Simulation summary

monoclinic Fe3Pd2Pt2Ni2 in Cm, no. 8 | optB88-vdW (remark: another spin order may be lower) | net magnetic moment: 11.54 μB per formula unit
orthorhombic BaNbO2N in Ima2, no. 46 | HSE06 | net magnetic moment: 0.00 μB per formula unit
monoclinic Y2Co3Ru3B4 in P2/m, no. 10 | r²SCAN | net magnetic moment: 0.99 μB per formula unit
triclinic KIn2TiCl6 in P-1, no. 2 | r²SCAN+U+rVV10 | net magnetic moment: 1.0 μB per formula unit
Sc4AgAl3 in Pmmm | r²SCAN | net magnetic moment: 0.00 μB per formula unit
cubic Hf2Co6B in Fm-3m, no. 225 | SCAN | net magnetic moment: 2.92 μB per formula unit
orthorhombic FeCo3Ni2Zn2N2 in Fmmm, no. 69 | PBEsol (remark: another spin order may be lower) | net magnetic moment: 4.18 μB per formula unit
cubic Cs2OsCl6 in Fm-3m, no. 225 | r²SCAN+rVV10 | net magnetic moment: 2.00 μB per formula unit
cubic Cs2KVBr6 in Fm-3m, no. 225 | r²SCAN | net magnetic moment: 2.0 μB per formula unit
tetragonal KGdPd6 in P4/mmm, no. 123 | r²SCAN | net magnetic moment: 0.00 μB per formula unit
monoclinic BiCd4O(BO3)3 in Cm, no. 8 | r²SCAN+rVV10 | net magnetic moment: 0.00 μB per formula unit
tetragonal IrB in I41md, no. 109 | PBE | net magnetic moment: 0.00 μB per formula unit
monoclinic K4Ag5O10 in P2/m, no. 10 | r²SCAN (remark: the magnetic order is undecided) | net magnetic moment: 1.00 μB per formula unit
Cs2TlUCl6 in Pmmn | r²SCAN+U | net magnetic moment: 3.0 μB per formula unit
tetragonal CeCuOS in P4/nmm, no. 129 | r²SCAN | net magnetic moment: 1.0 μB per formula unit
KCo4O8 in P21/m | HSE06 | net magnetic moment: 0.00 μB per formula unit